At the HSE06 with spin–orbit coupling level, positive charge carriers (holes) in Cd₂Te₃Zn (Cc) shows a Seebeck coefficient at 600 K (doping 1e+18 per cm³) of 556 μV/K, a Seebeck coefficient at 600 K (doping 1e+19 per cm³) of 360 μV/K, a Seebeck coefficient at 600 K (doping 1e+20 per cm³) of 176 μV/K and a Seebeck coefficient at 600 K (doping 1e+21 per cm³) of 56 μV/K. At the r2SCAN with spin–orbit coupling level, electrons in Ti9SnO20 (C2/m) shows a Seebeck coefficient at 600 K (doping 1e+18 per cm³) of -792 μV/K, a Seebeck coefficient at 600 K (doping 1e+19 per cm³) of -594 μV/K, a Seebeck coefficient at 600 K (doping 1e+20 per cm³) of -396 μV/K and a Seebeck coefficient at 600 K (doping 1e+21 per cm³) of -199 μV/K.